{"formula": "R-3m Sr2NI(11-20) on Pm-3m SrTiO3(100)", "xc": "r²SCAN+rVV10", "ideal work of separation [J/m2]": 1.70, "shortest distance across the interface [angstrom]": 1.76, "interfacial dipole shift [eV]": -1.27}
{"formula": "P-4m2 CdZnTe2(112) [zincblende (110)] on C2/m AlNbO4(001), fit 2", "xc": "r²SCAN+rVV10", "ideal work of separation [J/m2]": 0.203, "shortest distance across the interface [angstrom]": 2.04, "interfacial dipole shift [eV]": 0.494}
{"formula": "ScPt3(111) (Pm-3m) on top of CaF2(111) (Fm-3m), fit 3", "xc": "r²SCAN+rVV10", "remark": "this method failed a lab check: work of separation", "ideal work of separation [J/m2]": 0.819}
{"formula": "Pnma Ca2Si(001) on P21 AsS2(100)", "xc": "r²SCAN+rVV10", "ideal work of separation [J/m2]": 1.60, "shortest distance across the interface [angstrom]": 2.19, "interfacial dipole shift [eV]": -1.82}
{"formula": "ZrO2(111) (Fm-3m) on top of SrSe(100) (Fm-3m)", "xc": "r²SCAN+rVV10", "ideal work of separation [J/m2]": 0.686, "shortest distance across the interface [angstrom]": 2.47, "interfacial dipole shift [eV]": 0.532}
{"formula": "SrSi6N8(010) (Imm2) on top of HfZrO4(001) (P21) [ferroelectric hafnia (100)]", "xc": "r²SCAN+rVV10", "ideal work of separation [J/m2]": 2.47, "shortest distance across the interface [angstrom]": 1.66, "interfacial dipole shift [eV]": 1.22}
{"formula": "GeSe(001) (Pnma) on top of GaSb(110) (F-43m)", "xc": "r²SCAN+rVV10", "ideal work of separation [J/m2]": 0.39, "shortest distance across the interface [angstrom]": 2.49, "interfacial dipole shift [eV]": 0.17}
{"formula": "Ba4Ta2O9(10-12) (P63/m) on top of AgCu2PS4(110) (Pmn21)", "xc": "r²SCAN+rVV10", "ideal work of separation [J/m2]": 0.535, "shortest distance across the interface [angstrom]": 1.99, "interfacial dipole shift [eV]": -0.783}
{"formula": "SrPd5(10-10) (P6/mmm) on top of KCuO2(010) (Cmcm)", "xc": "r²SCAN+rVV10", "remark": "this method failed a lab check: work of separation", "ideal work of separation [J/m2]": 0.90}
{"formula": "Al(001)/ZrSi(210)", "xc": "r²SCAN+rVV10", "ideal work of separation [J/m2]": 2.30, "effective work of adhesion min(W_sep, 2γ_metal) [J/m2]": 2.30, "wetting angle θ [degrees]": 23, "separation between the metal and substrate slabs [angstrom]": 1.90}
{"formula": "CuPd(110)/N-terminated ε-TaN-structured TaN(11−21)", "xc": "r²SCAN+rVV10", "ideal work of separation [J/m2]": 2.82, "effective work of adhesion min(W_sep, 2γ_metal) [J/m2]": 2.82, "wetting angle θ [degrees]": 64, "separation between the metal and substrate slabs [angstrom]": 1.60}
{"formula": "MoTe2(0001) (P63/mmc) on top of RbN3(100) (I4/mcm)", "xc": "r²SCAN+rVV10", "ideal work of separation [J/m2]": 0.264, "shortest distance across the interface [angstrom]": 3.48, "interfacial dipole shift [eV]": 0.172}